Calculated properties

formula & space group & case & functional & remark & result \\
\hline
B2 ruthenium monoaluminide & - & - & LDA (VWN) & - & average DOS within approximately ±0.4 eV of the Fermi level 0.728 states/eV per atom \\
MnCoRu2O6 & R3 & 1 + 1 superlattice & DFT-r2SCAN & not the ground state & average DOS within approximately ±0.4 eV of the Fermi level 0.490 states/eV per atom; near-EF spin polarization -60.22 %; largest atomic spin magnetic moment 2.701 μ_B \\
ZrOs2 & P63/mmc & at 3 GPa & DFT-PBE & - & average DOS within approximately ±0.4 eV of the Fermi level 0.908 states/eV per atom \\
B₄ThTi & Cmmm & - & AM05 & - & average DOS within approximately ±0.4 eV of the Fermi level 0.339 states/eV per atom \\
ordered ScSe₀.₅S₀.₅ & P4/mmm & - & DFT (LDA) & - & average DOS within approximately ±0.4 eV of the Fermi level 0.514 states/eV per atom \\
MnFe2CoNi8 & P4/mmm & -1.5% uniaxial strain along [001] & DFT-PBE & - & average DOS within approximately ±0.4 eV of the Fermi level 0.873 states/eV per atom; near-EF spin polarization -42.09 %; largest atomic spin magnetic moment 3.090 μ_B; strain-induced change in total energy 1.408 meV atom⁻¹; uniaxial normal stress (compression negative) -2.482 GPa \\
NbO₈Ti₂W & Pm & F at the O position (F_O) (site 7 of 8), 12.5% F doping & DFT-PBEsol & - & average DOS within approximately ±0.4 eV of the Fermi level 0.499 states/eV per atom \\
L10 PdPt & - & - & DFT-r2SCAN & - & average DOS within approximately ±0.4 eV of the Fermi level 1.434 states/eV per atom \\
CInTi₂ & P6₃/mmc & - & DFT (LDA) & - & average DOS within approximately ±0.4 eV of the Fermi level 0.354 states/eV per atom \\
L12 Cu3Ag & Pm-3m & - & DFT-r2SCAN & - & average DOS within approximately ±0.4 eV of the Fermi level 0.298 states/eV per atom; arithmetic mean of the Voigt and Reuss shear moduli 48.79 GPa; Hill Young's modulus EH 131.4 GPa; ΔH_mix from the Fm-3m end members Ag and Cu 101.2 meV atom⁻¹; Poisson's ratio (Voigt–Reuss–Hill average) 0.347; aggregate compressional wave velocity VP 4.659 km s⁻¹ \\
CGe₃Si₄ & P-43m & - & DFT-PBEsol & - & average DOS within approximately ±0.4 eV of the Fermi level 0.106 states/eV per atom; arithmetic mean of the Voigt and Reuss shear moduli 64.77 GPa; Hill Young's modulus EH 159.6 GPa; maximum zone-centre phonon frequency ω_max of the modelled cell 568.8 cm⁻¹; mixing enthalpy with respect to F-43m SiC and F-43m SiGe 257.5 meV atom⁻¹; Poisson's ratio (Voigt–Reuss–Hill average) 0.232 \\
hexagonal close-packed elemental sodium & - & - & DFT-r2SCAN & - & average DOS within approximately ±0.4 eV of the Fermi level 0.453 states/eV per atom \\